Calculated properties

Q: What does r2SCAN give for the neutral point defect Va_Sn in BaSnF₆ (barium tin fluoride) (R3̄, #148) (Sn-rich)?
A: The change in net magnetic moment is 0.0 μB.